First-principles data

* Ti$_2$MoFe$_6$ [I4$_1$/amd, #141], double counting: fixed, bands: pbesol, kelvin: 600: PBEsol+DMFT at 600 K with a fixed double counting proportion of states on the magnetic ions at the poorer edge of the DMFT band gap, defined as 0 if the gap is absent or set by a broad band 0.00 %
* Sb$_2$Te$_2$S [R$\bar{3}$m, #166]: r2SCAN+rVV10 incompressibility 32 GPa
* Pt$_5$S$_3$Se$_6$Te [P3m1, #156], +0.75% (0001) biaxial strain: r2SCAN+D3(BJ) lattice constant a 3.741 Å, cell length c 25.23 Å, D$_{calc}$ 9.087 g/cm^3, mean nearest-neighbor separation 2.495 Å, shortest bond length from S to its first coordination sphere 2.447 Å, distance from sulfur to the furthest atom in its first coordination sphere 2.469 Å
* PtCu$_5$Au$_2$ [I4/mmm, #139]: r2SCAN meta-GGA atomic volume 13.6 Å³/atom
* C2H4AgN3S2 [P21/c]: r2SCAN+rVV10 shear elastic modulus 6.6 GPa, modulus of elasticity 17.8 GPa, Poisson's ratio σ 0.35, D$_{calc}$ 2.67 g/cm^3, bulk modulus 18.3 GPa, universal anisotropic index 6.2
* Sc$_2$AsTe [R3m, #160]: r2SCAN meta-GGA σ$_{abs}$/V for a small spherical nanoparticle in water at λ = 400–700 nm 12 μm²/μm³, σ$_{abs}$/V for a small spherical nanoparticle in water at λ = 700–1350 nm 4.9 μm²/μm³
* Ca$_2$VO$_4$Br [Pbcm, #57]: r2SCAN meta-GGA average Bader charge of Ca 1.64 e, average Bader charge of V 2.23 e, average Bader charge of O -1.18 e, average Bader charge of Br -0.79 e
* AgCoS$_2$ [R$\bar{3}$m, #166], mobile holes (h⁺): HSE06 + spin-orbit coupling thermoelectric power at 900 K and a carrier density of 1e+18 cm⁻³ 655 μV K⁻¹, thermoelectric power at 900 K and a carrier density of 1e+19 cm⁻³ 479 μV K⁻¹, thermoelectric power at 900 K and a carrier density of 1e+20 cm⁻³ 288 μV K⁻¹, thermoelectric power at 900 K and a carrier density of 1e+21 cm⁻³ 122 μV K⁻¹
* CsHgAsSe$_3$ [P2$_1$/c, #14]: r2SCAN+rVV10 single-crystal elastic constant C46 -0.2 GPa
* Ag$_5$Au$_3$Sn [Imm2, #44]: r2SCAN meta-GGA ΔH$_f$ -0.04 eV atom⁻¹
* HfRhCuGa [F$\bar{4}$3m, #216]: r2SCAN meta-GGA Hf 5d PDOS per atom integrated over occupied states 3.0, centroid of the occupied Hf 5d PDOS (E$_F$ = 0) -2.96 eV, Rh 4d PDOS per atom integrated over occupied states 8.3, centroid of the occupied Rh 4d PDOS (E$_F$ = 0) -2.91 eV, Cu 3d PDOS per atom integrated over occupied states 9.7, centroid of the occupied Cu 3d PDOS (E$_F$ = 0) -3.62 eV
* Rh2In3 [P-3m1]: DFT-LDA DOS within ~0.2 eV of E$_F$ 0.653 states/eV per atom